Simulation summary

Ag1 Cu1 Ga2 Se4 [I-4], gallium-on-copper antisite, at the defect's most favorable μ limit by r2SCAN with HSE06 band edges (remark: further charges may be stable) -> formation energy with Fermi level at valence band top (charge +2) -0.51 eV, formation energy with Fermi level at valence band top (charge +1) 0.55 eV, formation energy with Fermi level at valence band top (charge 0) 1.61 eV
Hg1 Se4 Zn3 [I-42m] by DFT (LDA) -> volume 23.0 Å³ per atom
La2 Lu1 N1 Sn1 [P4/mmm] by PET-OMAD-S (machine-learned potential) -> shear modulus (Hill average) 23.22 GPa, Young's modulus (Hill average) 62.89 GPa, elastic constant C11 130.3 GPa, elastic constant C12 24.85 GPa, elastic constant C13 47.57 GPa, elastic constant C33 152.8 GPa
Cd1 Mn2 O6 Sn1 [R3] by r2SCAN+U -> field gradient Vzz (Cd) 6.70 ×10²¹ V/m², field gradient's asymmetry (Cd) 0.00, field gradient Vzz (Sn) 5.31 ×10²¹ V/m², field gradient's asymmetry (Sn) 0.00
FeB [P-6m2], +2.25% biaxial strain in the (11-20) plane, other dimensions held by DFT-r2SCAN -> lowest optical phonon at the zone centre (negative if imaginary) 521.7 cm⁻¹
La2N [R-3m] by r2SCAN+rVV10 -> permittivity at 633 nm (ε1) -4.7, permittivity at 633 nm (ε2) 9.9
Al1 Cr1 Ni1 O4 [P41] by r2SCAN+U -> mean electron mass 10.00 electron masses
Sc2MgRh2 [Immm] by DFT-r2SCAN -> reflectance (450 nm) 49 %, reflectance (550 nm) 51 %, reflectance (633 nm) 51 %, reflectance (650 nm) 51 %
C12H12F12 [P-1] by DFT-HSE06 -> computed band gap 8.06 eV
MoSi4C5 [R3m], -1% biaxial strain in the (0001) plane by DFT-PBEsol -> volume 10.6 Å³ per atom
As2 Rb2 Sn1 [Ibam], CB electrons by HSE06 + spin-orbit coupling -> Seebeck coefficient at 900 K (doping 1e+18 per cm³) -638 μV/K, Seebeck coefficient at 900 K (doping 1e+19 per cm³) -445 μV/K, Seebeck coefficient at 900 K (doping 1e+20 per cm³) -280 μV/K, Seebeck coefficient at 900 K (doping 1e+21 per cm³) -147 μV/K
BaPt2O6 [P-31m] by r2SCAN+rVV10 -> elongation of the equilibrium shape 1, flatness of the equilibrium shape 1.38, mean surface energy of the equilibrium shape 1.04 J/m², formation energy of a 5 nm particle -1.046 eV per atom, sphericity of the equilibrium shape 0.91